We ran r²SCAN on As2 Co1 Sc3 (Pnma, no. 62) and found that its energy of formation is -1.09 eV per atom.